{"formula": "NbCoCuAl", "sg": "P4mm, no. 99", "xc": "PBEsol", "wavenumber of the lowest-lying optical phonon at the Brillouin zone centre (negative if imaginary) [cm-1]": 152.3}
{"formula": "CdZnS₂", "sg": "P4̄m2, no. 115", "case": "(001) plane strained biaxially by +2.4%", "xc": "PBE+D3(BJ)", "wavenumber of the lowest-lying optical phonon at the Brillouin zone centre (negative if imaginary) [cm-1]": 68.26}
{"formula": "TiCuAl₂", "sg": "P4/mmm, no. 123", "xc": "PBEsol", "wavenumber of the lowest-lying optical phonon at the Brillouin zone centre (negative if imaginary) [cm-1]": 161.7, "300 K lattice-scattering resistivity in the basal plane [μΩ·cm]": 13.36, "e-ph resistivity at 300 K (I ∥ c) [μΩ·cm]": 8.632, "EPC constant λ": 0.188, "electron MFP at 300 K [nm]": 12.72}
{"formula": "Ru₅Ir", "sg": "R32, no. 155", "xc": "r2SCAN", "wavenumber of the lowest-lying optical phonon at the Brillouin zone centre (negative if imaginary) [cm-1]": 156.2}
{"formula": "TaHfC₂", "sg": "P3̄m1, no. 164", "xc": "SevenNet-0 (machine-learned potential)", "wavenumber of the lowest-lying optical phonon at the Brillouin zone centre (negative if imaginary) [cm-1]": 57.50}
{"formula": "Ga₂PN", "sg": "P4̄m2, no. 115", "xc": "PBE", "wavenumber of the lowest-lying optical phonon at the Brillouin zone centre (negative if imaginary) [cm-1]": 126.7}
{"formula": "Al₂InN₃", "sg": "P3̄m1, no. 164", "case": "at the lattice parameters of Sc₂InN₃", "xc": "PBEsol", "wavenumber of the lowest-lying optical phonon at the Brillouin zone centre (negative if imaginary) [cm-1]": -107.6}
{"formula": "α-elemental tin", "sg": "Fd3̄m, no. 227", "case": "uniaxial [111] strain of -1%", "xc": "PET-OMat-S (machine-learned potential)", "wavenumber of the lowest-lying optical phonon at the Brillouin zone centre (negative if imaginary) [cm-1]": 178.3}